Computed values

crystal  symmetry  theory  remark  total magnetic moment [μB/formula unit]
Pd<sub>3</sub>FeZn<sub>2</sub>  P4/mmm, No. 123  HSE  other calculations of this phase find no net moment  3.59
ZnTi2GeS6  Pna21  r²SCAN+rVV10  -  0.00
FeIn<sub>4</sub>SbO<sub>10</sub>  Pm, No. 6  r²SCAN+U  -  0.00
Ag3Hf2F14  P-1  r²SCAN  -  0.00
HfTa<sub>2</sub>Nb<sub>5</sub>  P4/mmm, No. 123  r²SCAN  -  0.00
MnFeAl<sub>2</sub>  P4/mmm, No. 123  r²SCAN  -  0.7
BaRh2B2  I4/mmm  r²SCAN  -  0.00
Hf<sub>4</sub>Cr<sub>3</sub>C<sub>2</sub>N<sub>5</sub>  R3m, No. 160  rMS-RPBEl  another spin order may be lower  7.46